First-principles data

Compound  Symmetry  Method  Result
Ti$_{4}$RuGe  P-3m1, No. 164  PET-OMat, harmonic, on a structure that the potential relaxed and DFT didn't  upper-to-lower edge frequency ratio of the lowest phonon band gap (machine-learning potential, 1 if no gap) 1; E$_{ZP}$ (ML potential) 35.2 meV atom⁻¹; vibrational contribution to the entropy at T = 298 K (ML potential) 179.4 J/(mol K)
Na$_{8}$SeS$_{3}$  Pm-3m, No. 221  PET-OMAD-S (machine-learned potential)  linear CTE α$_{avg}$ (300 K) 29.20 ppm/K; macroscopic Grüneisen parameter at 300 K 1.466; C$_{P}$(T = 300 K) 295.2 J/(mol K); entropy at 298.15 K 406.9 J/(mol K)
Pd$_{2}$Zn$_{3}$Al$_{2}$  C2/m, No. 12  r²SCAN  E_above_hull 51 meV atom⁻¹; cohesive energy 3.32 eV/atom; density of states at the Fermi level 0.18 per eV per atom; unenhanced Sommerfeld coefficient γ 2.87 mJ/(mol K²); mass per unit volume 7.76 g cm⁻³
half-Heusler ZrNiGe  F-43m, No. 216  r²SCAN  vibrational entropy at 50 K 4.2 J/(mol K); vibrational entropy at 100 K 22.2 J/(mol K); vibrational entropy at 200 K 59.1 J/(mol K); vibrational entropy at 298 K 85.8 J/(mol K); vibrational entropy at 600 K 135.9 J/(mol K); vibrational entropy at 1000 K 173.7 J/(mol K)